| Formula | Theory | Largest on-site spin moment [μ_B] | Median photon energy hν for optical transitions [eV] |
|---|---|---|---|
| diaboleite (H4Pb2CuO4Cl2) | r2SCAN meta-GGA | 0.671 | 7.397 |